tetragonal Tl5RhLa (space group P4/mmm, no. 123) was studied in DFT-r2SCAN, where its unit cell volume (Z = 1) equals 181.9 Å³ and its volume per atom equals 25.98 Å³.

tetragonal Rh3Ti2Y (space group P4/mmm, no. 123) was studied in DFT-r2SCAN, where its unit cell volume (6 atoms) equals 99.04 Å³ and its volume per atom equals 16.51 Å³.

phi-In2Ag was studied in DFT-PBEsol, where its unit cell volume (Z = 4) equals 261.4 Å³.

Within r2SCAN+rVV10, trigonal ScCoCl (space group P-3m1, no. 164) is found to have a unit cell volume of 116.0 Å³ and a number of atoms in the cell of 6.

Na2Tl5 (space group P4/mbm) was studied in DFT-r2SCAN, where its unit cell volume equals 401.2 Å³ and its number of atoms in the cell equals 14.

cubic Pb4TeS3 (space group Pm-3m, no. 221) was studied in MACE-MPA-0 (machine-learned potential), where its unit cell volume equals 236.6 Å³ and its number of formula units Z equals 1.

ScNb4C4 (space group I4/m) was studied in DFT-r2SCAN, where its unit cell volume (18 atoms) equals 229.1 Å³.

Within DFT-r2SCAN, monoclinic GdNaSiS4 (space group P21/c, no. 14) is found to have a unit cell volume (28 atoms) of 648.8 Å³.

Within vdW-DF-C09, hexagonal Al2C (space group P63/mmc, no. 194) is found to have a unit cell volume of 80.10 Å³ and a number of atoms in the cell of 6.

Within DFT-r2SCAN, Pt2Pd8Sn (space group C2/m) is found to have a unit cell volume (22 atoms) of 337.0 Å³ and a volume per atom of 15.32 Å³.

monoclinic TaSn2VTe8 (space group P2/m, no. 10) was studied in rev-vdW-DF2, where its unit cell volume (Z = 1) equals 351.4 Å³.

hexagonal AuTa5C4 (space group P63/mmc, no. 194) was studied in DFT-PBEsol, where its unit cell volume (20 atoms) equals 247.6 Å³ and its volume per atom equals 12.38 Å³.

Within r2SCAN+rVV10, monoclinic In2Sc3Se6 (space group C2/m, no. 12) is found to have a unit cell volume of 554.2 Å³, a number of atoms in the cell of 22 and a volume per atom of 25.19 Å³.

triclinic YSbO4 (space group P-1, no. 2) was studied in DFT-r2SCAN, where its unit cell volume (24 atoms) equals 300.0 Å³ and its volume per atom equals 12.50 Å³.

Within DFT-r2SCAN, tetragonal RhZr8 (space group I4/mmm, no. 139) is found to have a unit cell volume of 388.9 Å³ and a number of atoms in the cell of 18.

Within DFT-r2SCAN, orthorhombic ZnHgSeTe (space group Pmm2, no. 25) is found to have a unit cell volume of 115.3 Å³, a number of atoms in the cell of 4 and a volume per atom of 28.82 Å³.